{"compound": "Ga2Ca5Sb6", "space_group": "Pbam, No. 55", "system": "hole carriers", "method": "HSE06 with spin–orbit coupling", "Seebeck coefficient at 900 K (doping 1e+18 per cm³) [μV/K]": -26, "Seebeck coefficient at 900 K (doping 1e+19 per cm³) [μV/K]": 48, "Seebeck coefficient at 900 K (doping 1e+20 per cm³) [μV/K]": 192, "Seebeck coefficient at 900 K (doping 1e+21 per cm³) [μV/K]": 36}
{"compound": "RuP3", "space_group": "P-1", "system": "electrons", "method": "HSE06 with spin–orbit coupling", "Seebeck coefficient at 900 K (doping 1e+18 per cm³) [μV/K]": -699, "Seebeck coefficient at 900 K (doping 1e+19 per cm³) [μV/K]": -501, "Seebeck coefficient at 900 K (doping 1e+20 per cm³) [μV/K]": -306, "Seebeck coefficient at 900 K (doping 1e+21 per cm³) [μV/K]": -126}
{"compound": "Ag2SiTe3", "space_group": "Cmc21, No. 36", "system": "conduction electrons", "method": "HSE06 with spin–orbit coupling", "Seebeck coefficient at 900 K (doping 1e+18 per cm³) [μV/K]": -657, "Seebeck coefficient at 900 K (doping 1e+19 per cm³) [μV/K]": -475, "Seebeck coefficient at 900 K (doping 1e+20 per cm³) [μV/K]": -284, "Seebeck coefficient at 900 K (doping 1e+21 per cm³) [μV/K]": -115}
{"compound": "TiCuNaS3", "space_group": "Pnma, No. 62", "system": "conduction electrons", "method": "r²SCAN with spin–orbit coupling", "remark": "The undoped crystal's own electrons and holes change the coefficient by 10 μV/K or more up to 10¹⁸ per cm³ at 300 K, up to 10²⁰ at 600 K and up to 10²⁰ at 900 K, and the second set's often at heavier doping and lower temperature too. Those values, of which some even have their sign reversed, hang on the gap, and on giving electrons and holes the same relaxation time. r2SCAN usually makes a gap too narrow. HSE06 gives these bands a gap of 0.96 eV", "Seebeck coefficient at 900 K (doping 1e+18 per cm³) [μV/K]": 31, "Seebeck coefficient at 900 K (doping 1e+19 per cm³) [μV/K]": 16, "Seebeck coefficient at 900 K (doping 1e+20 per cm³) [μV/K]": -111, "Seebeck coefficient at 900 K (doping 1e+21 per cm³) [μV/K]": -129}
{"compound": "roquesite (InCuS2)", "system": "conduction electrons", "method": "HSE06 with spin–orbit coupling", "Seebeck coefficient at 900 K (doping 1e+18 per cm³) [μV/K]": -401, "Seebeck coefficient at 900 K (doping 1e+19 per cm³) [μV/K]": -214, "Seebeck coefficient at 900 K (doping 1e+20 per cm³) [μV/K]": -79}
{"compound": "CaSrGeS4", "space_group": "P21/m, No. 11", "system": "conduction electrons", "method": "HSE06 with spin–orbit coupling", "Seebeck coefficient at 900 K (doping 1e+18 per cm³) [μV/K]": -688, "Seebeck coefficient at 900 K (doping 1e+19 per cm³) [μV/K]": -491, "Seebeck coefficient at 900 K (doping 1e+20 per cm³) [μV/K]": -300, "Seebeck coefficient at 900 K (doping 1e+21 per cm³) [μV/K]": -138}
{"compound": "BaSn3O4", "space_group": "P-62c", "system": "electrons", "method": "HSE06 with spin–orbit coupling", "Seebeck coefficient at 900 K (doping 1e+18 per cm³) [μV/K]": -679, "Seebeck coefficient at 900 K (doping 1e+19 per cm³) [μV/K]": -482, "Seebeck coefficient at 900 K (doping 1e+20 per cm³) [μV/K]": -296, "Seebeck coefficient at 900 K (doping 1e+21 per cm³) [μV/K]": -138}
{"compound": "CsCeCuS3", "space_group": "Cmcm", "system": "holes", "method": "r²SCAN with spin–orbit coupling", "remark": "The undoped crystal's own electrons and holes change the coefficient by 10 μV/K or more up to 10¹⁸ per cm³ at 600 K and up to 10¹⁹ at 900 K, and the second set's often at heavier doping and lower temperature too. Those values hang on the gap, and on giving electrons and holes the same relaxation time. r2SCAN usually makes a gap too narrow", "Seebeck coefficient at 900 K (doping 1e+18 per cm³) [μV/K]": 440, "Seebeck coefficient at 900 K (doping 1e+19 per cm³) [μV/K]": 446, "Seebeck coefficient at 900 K (doping 1e+20 per cm³) [μV/K]": 376, "Seebeck coefficient at 900 K (doping 1e+21 per cm³) [μV/K]": 196}
{"compound": "TiO2", "space_group": "Pnma", "system": "holes", "method": "r²SCAN with spin–orbit coupling", "Seebeck coefficient at 900 K (doping 1e+18 per cm³) [μV/K]": 858, "Seebeck coefficient at 900 K (doping 1e+19 per cm³) [μV/K]": 660, "Seebeck coefficient at 900 K (doping 1e+20 per cm³) [μV/K]": 462, "Seebeck coefficient at 900 K (doping 1e+21 per cm³) [μV/K]": 265}
{"compound": "chalcopyrite ZnSnP2", "space_group": "I-42d", "system": "electrons", "method": "HSE06 with spin–orbit coupling", "Seebeck coefficient at 900 K (doping 1e+18 per cm³) [μV/K]": -589, "Seebeck coefficient at 900 K (doping 1e+19 per cm³) [μV/K]": -405, "Seebeck coefficient at 900 K (doping 1e+20 per cm³) [μV/K]": -263, "Seebeck coefficient at 900 K (doping 1e+21 per cm³) [μV/K]": -134}
{"compound": "IrSbSe4", "space_group": "C2/m, No. 12", "system": "conduction electrons", "method": "r²SCAN with spin–orbit coupling", "remark": "The undoped crystal's own electrons and holes change the coefficient by 10 μV/K or more up to 10¹⁸ per cm³ at 600 K and up to 10¹⁹ at 900 K, and the second set's often at heavier doping and lower temperature too. Those values, of which some even have their sign reversed, hang on the gap, and on giving electrons and holes the same relaxation time. r2SCAN usually makes a gap too narrow. HSE06 gives these bands a gap of 0.95 eV", "Seebeck coefficient at 900 K (doping 1e+18 per cm³) [μV/K]": 26, "Seebeck coefficient at 900 K (doping 1e+19 per cm³) [μV/K]": -252, "Seebeck coefficient at 900 K (doping 1e+20 per cm³) [μV/K]": -358, "Seebeck coefficient at 900 K (doping 1e+21 per cm³) [μV/K]": -175}
{"compound": "AlInTeO6", "space_group": "P-31c, No. 163", "system": "conduction electrons", "method": "HSE06 with spin–orbit coupling", "Seebeck coefficient at 900 K (doping 1e+18 per cm³) [μV/K]": -486, "Seebeck coefficient at 900 K (doping 1e+19 per cm³) [μV/K]": -290, "Seebeck coefficient at 900 K (doping 1e+20 per cm³) [μV/K]": -120}
{"compound": "ordered Cs0.4Li0.6I", "space_group": "C2/m, No. 12", "system": "conduction electrons", "method": "r²SCAN with spin–orbit coupling", "Seebeck coefficient at 900 K (doping 1e+18 per cm³) [μV/K]": -605, "Seebeck coefficient at 900 K (doping 1e+19 per cm³) [μV/K]": -408, "Seebeck coefficient at 900 K (doping 1e+20 per cm³) [μV/K]": -215, "Seebeck coefficient at 900 K (doping 1e+21 per cm³) [μV/K]": -70}
{"compound": "In2Ba3O5Se", "space_group": "P4/mmm, No. 123", "system": "hole carriers", "method": "HSE06 with spin–orbit coupling", "Seebeck coefficient at 900 K (doping 1e+18 per cm³) [μV/K]": 688, "Seebeck coefficient at 900 K (doping 1e+19 per cm³) [μV/K]": 492, "Seebeck coefficient at 900 K (doping 1e+20 per cm³) [μV/K]": 299, "Seebeck coefficient at 900 K (doping 1e+21 per cm³) [μV/K]": 141}
{"compound": "Rb2Si4O9", "space_group": "P63/m, No. 176", "system": "conduction electrons", "method": "r²SCAN with spin–orbit coupling", "Seebeck coefficient at 900 K (doping 1e+18 per cm³) [μV/K]": -531, "Seebeck coefficient at 900 K (doping 1e+19 per cm³) [μV/K]": -334, "Seebeck coefficient at 900 K (doping 1e+20 per cm³) [μV/K]": -154}
{"compound": "AlCl3", "space_group": "C2/m, No. 12", "system": "conduction electrons", "method": "HSE06 with spin–orbit coupling", "Seebeck coefficient at 900 K (doping 1e+18 per cm³) [μV/K]": -727, "Seebeck coefficient at 900 K (doping 1e+19 per cm³) [μV/K]": -529, "Seebeck coefficient at 900 K (doping 1e+20 per cm³) [μV/K]": -333, "Seebeck coefficient at 900 K (doping 1e+21 per cm³) [μV/K]": -151}